Simulation summary

MgCr3Pd12 (P4/mmm) | r2SCAN | shear modulus 54.4 GPa | Young's modulus 147 GPa | Poisson ratio 0.35 | density 10.2 g/cm³ | hydrostatic bulk modulus 161 GPa | universal anisotropy index 1.4
CaYBiSe<sub>4</sub> (#10) | r2SCAN+rVV10 | shear modulus 29.0 GPa | Young's modulus 71.7 GPa | Poisson ratio 0.24 | density 5.47 g/cm³ | hydrostatic bulk modulus 44.5 GPa | universal anisotropy index 0.69
TiPdGe (Pnma) | r2SCAN | shear modulus 75 GPa | Young's modulus 196 GPa
TmRh2Ge2 (I4/mmm) | r2SCAN | shear modulus 68.3 GPa | Young's modulus 178 GPa | Poisson ratio 0.30 | density 10.1 g/cm³ | hydrostatic bulk modulus 151 GPa | universal anisotropy index 0.23
Ni<sub>3</sub>AuO (#221) | r2SCAN | shear modulus 57.8 GPa | Young's modulus 153 GPa | Poisson ratio 0.33 | density 11.2 g/cm³ | hydrostatic bulk modulus 148 GPa | universal anisotropy index 0.02
Zr<sub>6</sub>RhIn<sub>2</sub> (#189) | r2SCAN | shear modulus 49.5 GPa | Young's modulus 129 GPa | Poisson ratio 0.30 | density 7.37 g/cm³ | hydrostatic bulk modulus 108 GPa | universal anisotropy index 0.08
C<sub>4</sub>H<sub>8</sub>CoO<sub>7</sub> (#2) | r2SCAN+U+rVV10 | shear modulus 14.0 GPa | Young's modulus 37.2 GPa | Poisson ratio 0.33 | density 2.07 g/cm³ | hydrostatic bulk modulus 31.0 GPa | universal anisotropy index 4.2
PdGe<sub>2</sub> (#140) | r2SCAN | shear modulus 28 GPa | Young's modulus 77 GPa
Mg<sub>5</sub>(PO<sub>4</sub>)<sub>3</sub>F (#176) | r2SCAN | shear modulus 63 GPa | Young's modulus 160 GPa
Ti<sub>2</sub>Ir<sub>3</sub>Ga<sub>2</sub> (#166) | r2SCAN | shear modulus 58.7 GPa | Young's modulus 161 GPa | Poisson ratio 0.37 | density 12.3 g/cm³ | hydrostatic bulk modulus 200 GPa | universal anisotropy index 1.7
W<sub>2</sub>OsB<sub>2</sub> (#58) | r2SCAN | shear modulus 170 GPa | Young's modulus 442 GPa | Poisson ratio 0.30 | density 17.2 g/cm³ | hydrostatic bulk modulus 365 GPa | universal anisotropy index 0.67
CaBi<sub>4</sub>O<sub>8</sub> (#2) | r2SCAN | shear modulus 25 GPa | Young's modulus 66 GPa
MgGa<sub>6</sub>SiO<sub>12</sub> (#148) | r2SCAN | shear modulus 89 GPa | Young's modulus 235 GPa
orthorhombic CaPbO<sub>3</sub> | r2SCAN | shear modulus 57.7 GPa | Young's modulus 151 GPa | Poisson ratio 0.31 | density 7.17 g/cm³ | hydrostatic bulk modulus 129 GPa | universal anisotropy index 0.18
Ti3Zn (Pm-3n) | r2SCAN | shear modulus 67.8 GPa | Young's modulus 170 GPa | Poisson ratio 0.25 | density 5.43 g/cm³ | hydrostatic bulk modulus 115 GPa | universal anisotropy index 0.09
CrRh4ZnGa2 (P4/mmm) | r2SCAN | shear modulus 88.9 GPa | Young's modulus 234 GPa | Poisson ratio 0.31 | density 10.3 g/cm³ | hydrostatic bulk modulus 208 GPa | universal anisotropy index 0.64
Ti<sub>2</sub>Rh (#139) | r2SCAN | shear modulus 90.8 GPa | Young's modulus 232 GPa | Poisson ratio 0.28 | density 7.23 g/cm³ | hydrostatic bulk modulus 173 GPa | universal anisotropy index 0.11; vs measured: Ti2Rh (phase not stated): density = 6.76 g/cm³
ZnGaAl<sub>6</sub> (#123) | r2SCAN | shear modulus 35.2 GPa | Young's modulus 93.0 GPa | Poisson ratio 0.32 | density 3.89 g/cm³ | hydrostatic bulk modulus 86.3 GPa | universal anisotropy index 0.00
Sr<sub>6</sub>Al<sub>7</sub>O<sub>16</sub> (#220) | r2SCAN | shear modulus 50.1 GPa | Young's modulus 129 GPa | Poisson ratio 0.29 | density 3.42 g/cm³ | hydrostatic bulk modulus 100 GPa | universal anisotropy index 0.05
CaY<sub>4</sub>Sb<sub>5</sub> (#71) | r2SCAN+rVV10 | shear modulus 31.1 GPa | Young's modulus 79.6 GPa | Poisson ratio 0.28 | density 5.56 g/cm³ | hydrostatic bulk modulus 59.5 GPa | universal anisotropy index 1.9
YScMg<sub>2</sub>Ag<sub>4</sub> (#166) | r2SCAN | shear modulus 25.8 GPa | Young's modulus 69.4 GPa | Poisson ratio 0.35 | density 6.37 g/cm³ | hydrostatic bulk modulus 75.2 GPa | universal anisotropy index 0.64
LiZnBO<sub>3</sub> (#2) | r2SCAN | shear modulus 42.9 GPa | Young's modulus 112 GPa | Poisson ratio 0.30 | density 3.69 g/cm³ | hydrostatic bulk modulus 69.3 GPa | universal anisotropy index 2.3
La<sub>2</sub>Rh<sub>4</sub>As<sub>3</sub>P (#115) | r2SCAN | shear modulus 55.8 GPa | Young's modulus 147 GPa | Poisson ratio 0.32 | density 8.60 g/cm³ | hydrostatic bulk modulus 136 GPa | universal anisotropy index 0.55
TiTa<sub>2</sub> (#136) | r2SCAN | shear modulus 40 GPa | Young's modulus 112 GPa
MgAgZnGa<sub>2</sub> (#63) | r2SCAN | shear modulus 23.1 GPa | Young's modulus 62.4 GPa | Poisson ratio 0.35 | density 6.41 g/cm³ | hydrostatic bulk modulus 70.2 GPa | universal anisotropy index 0.88
BaLaAlO<sub>4</sub> (#19) | r2SCAN | shear modulus 55.7 GPa | Young's modulus 143 GPa | Poisson ratio 0.29 | density 5.83 g/cm³ | hydrostatic bulk modulus 113 GPa | universal anisotropy index 0.18
Ni<sub>4</sub>Zn<sub>3</sub>Ge (#139) | r2SCAN | shear modulus 44 GPa | Young's modulus 121 GPa
Pd<sub>2</sub>InGa<sub>2</sub> (#164) | r2SCAN | shear modulus 34.3 GPa | Young's modulus 93.0 GPa | Poisson ratio 0.36 | density 8.73 g/cm³ | hydrostatic bulk modulus 104 GPa | universal anisotropy index 0.84
BiPdSbO<sub>6</sub> (#163) | r2SCAN | shear modulus 66.0 GPa | Young's modulus 173 GPa | Poisson ratio 0.31 | density 7.46 g/cm³ | hydrostatic bulk modulus 145 GPa | universal anisotropy index 0.48
Y<sub>3</sub>Fe<sub>4</sub>Al<sub>2</sub> (#2) | r2SCAN | shear modulus 53 GPa | Young's modulus 131 GPa
CaNiRuGa<sub>2</sub> (#119) | r2SCAN | shear modulus 40.9 GPa | Young's modulus 107 GPa | Poisson ratio 0.31 | density 6.45 g/cm³ | hydrostatic bulk modulus 91.8 GPa | universal anisotropy index 0.14
ordered Sn<sub>0.5</sub>Ge<sub>0.5</sub> (#216) | r2SCAN | shear modulus 36.3 GPa | Young's modulus 89.1 GPa | Poisson ratio 0.23 | density 5.52 g/cm³ | hydrostatic bulk modulus 54.5 GPa | universal anisotropy index 0.41